Simulation summary

r2SCAN+rVV10 shifted to the HSE06 gap predicts that KLiSnS2 (C2/m, No. 12) has a refractive index at 589 nm (along a) of 2.28, a refractive index at 589 nm (along b) of 2.40 and a refractive index at 589 nm (perpendicular to the ab plane) of 2.42. r2SCAN shifted to the HSE06 gap predicts that silver antimony sulfide (AgSbS2) (Pnma, No. 62) has a refractive index at 589 nm (along a) of 3.26, a refractive index at 589 nm (along b) of 3.90 and a refractive index at 589 nm (along c) of 3.69. r2SCAN+rVV10 shifted to the HSE06 gap predicts that HfP2S8 (C2/m, No. 12) has a refractive index at 589 nm (along b) of 2.36, a refractive index at 589 nm (at 37° from a) of 2.56 and a refractive index at 589 nm (at 42° from c) of 2.83. r2SCAN+rVV10 shifted to the HSE06 gap gives C36H30As2N2O4Pd (P-1, No. 2) a refractive index at 589 nm (at 49° from b) of 1.84, a refractive index at 589 nm (at 42° from a) of 1.94 and a refractive index at 589 nm (at 50° from c) of 1.98. r2SCAN+rVV10 shifted to the HSE06 gap gives C12H8Cl2CuN4 (P21/c) a refractive index at 589 nm (at 14° from a) of 1.62, a refractive index at 589 nm (at 21° from c) of 1.91 and a refractive index at 589 nm (along b) of 1.93. r2SCAN+U+rVV10 shifted to the HSE06 gap gives MnPuCl5 (C2/c) a refractive index at 589 nm (along b) of 1.70, a refractive index at 589 nm (at 13° from a) of 1.71 and a refractive index at 589 nm (at 41° from c) of 1.75. r2SCAN+rVV10 shifted to the HSE06 gap predicts that FrYMnSe3 (Cmcm) has a refractive index at 589 nm (along a) of 2.45, a refractive index at 589 nm (along b) of 2.27 and a refractive index at 589 nm (along c) of 2.49. r2SCAN+rVV10 shifted to the HSE06 gap gives NaLi2InBr6 (R3, No. 146) a refractive index at 589 nm (across c) of 1.94 and a refractive index at 589 nm (along c) of 1.93. r2SCAN+rVV10 shifted to the HSE06 gap predicts that Ra3TiS5 (I4/mcm, No. 140) has a refractive index at 589 nm (across c) of 2.47 and a refractive index at 589 nm (along c) of 2.54. r2SCAN+rVV10 shifted to the HSE06 gap predicts that C12H17BrO2 (P-1, No. 2) has a refractive index at 589 nm (at 45° from c) of 1.64, a refractive index at 589 nm (at 50° from b) of 1.65 and a refractive index at 589 nm (at 46° from c) of 1.74. r2SCAN+rVV10 shifted to the HSE06 gap predicts that CsCl3 (Pnma, No. 62) has a refractive index at 589 nm (along a) of 2.14, a refractive index at 589 nm (along b) of 1.59 and a refractive index at 589 nm (along c) of 2.13.